Compound; Symmetry; Functional; Remark; Result; expt.
cubic strontium dihydride (SrH2); Fm-3m, cubic; PET-OMAD-S (machine-learned potential); -; "average linear thermal expansion coefficient at 300 K 13.96 10⁻⁶/K; mean Gruneisen parameter ⟨γ⟩ (300 K) 1.081; Cp(300 K) 42.48 J/(mol K); entropy at 298.15 K 48.63 J/(mol K)"; "SrH2 (Pnma): heat capacity 9.61 cal/(mol K) (298.15 K); SrH2 (orthorhombic, Pnma): standard entropy 52 J/(mol K)"
monoclinic ordered Hf2.5Ti1.5Mo3; Pm, monoclinic; PBEsol+DMFT; -; electronic heat capacity coefficient 26.110 mJ/(mol K²); -
orthorhombic ZnAl14Si; Amm2, orthorhombic; r²SCAN; -; "E_above_hull 62 meV atom⁻¹; E_coh per atom 3.46 eV atom⁻¹; electronic density of states at the Fermi level N(EF) 0.37 per eV per atom; Sommerfeld parameter γ from the bare DOS at EF 13.9 mJ/(mol K²); calculated density 3.11 g/cc"; -
Mg7Rh3; C2/m; r²SCAN; -; "E_above_hull 52 meV atom⁻¹; E_coh per atom 3.17 eV atom⁻¹; electronic density of states at the Fermi level N(EF) 0.46 per eV per atom; Sommerfeld parameter γ from the bare DOS at EF 10.8 mJ/(mol K²); calculated density 4.66 g/cc"; -
rhombohedral Y3Co7Ga2; R-3m, rhombohedral; r²SCAN; -; "E_above_hull 84 meV atom⁻¹; E_coh per atom 4.48 eV atom⁻¹; electronic density of states at the Fermi level N(EF) 0.60 per eV per atom; Sommerfeld parameter γ from the bare DOS at EF 17.0 mJ/(mol K²); calculated density 7.48 g/cc"; -
amorphous Sn0.58In0.42O1.79; -; r2SCAN+rVV10; a learned potential made the glass; "vibrational entropy at 300 K 2.50 k_B per atom; zero-point energy 65.4 meV atom⁻¹"; -
orthorhombic TiMoPtAl5; Pmm2, orthorhombic; PBEsol+DMFT; -; electronic heat capacity coefficient 12.416 mJ/(mol K²); -
monoclinic Ba6Bi2PS; P2_1/c, monoclinic; r2SCAN+rVV10; -; "E_above_hull 61 meV atom⁻¹; E_coh per atom 3.88 eV atom⁻¹; electronic density of states at the Fermi level N(EF) 0.39 per eV per atom; Sommerfeld parameter γ from the bare DOS at EF 9.3 mJ/(mol K²); calculated density 5.16 g/cc; formation energy per atom including spin-orbit coupling -1.370 eV atom⁻¹"; -